DFT-PBEsol predicts that Zr7Te (Fm-3m) has a unit-cell volume (Z = 4) of 694.5 Å³ and a volume per atom of 21.70 Å³.
r²SCAN+rVV10 predicts that CrIn7As8S32 (C2) has a unit-cell volume (96 atoms) of 2405 Å³ and a volume per atom of 25.05 Å³.
r²SCAN+rVV10 predicts that H4MnO2F2 (C2/m) has a unit-cell volume of 155.6 Å³, a number of formula units Z of 2 and a volume per atom of 8.643 Å³.
r²SCAN+rVV10 gives Li4MoO5 (Cc) a unit-cell volume of 344.8 Å³, a number of formula units Z of 4 and a volume per atom of 8.620 Å³.
SOGGA gives Hf4SeS (P-6m2) a unit-cell volume (6 atoms) of 116.0 Å³.
DFT-HSE06 predicts that NiLi3OF3 (P4/mmm) has a unit-cell volume (Z = 1) of 67.84 Å³.
DFT-r2SCAN gives Rb2Te2 (P-62m) a unit-cell volume (Z = 3) of 579.5 Å³ and a volume per atom of 48.29 Å³.
MS1 gives MgCd2SeTe2 (C2) a unit-cell volume of 349.6 Å³ and a number of formula units Z of 2.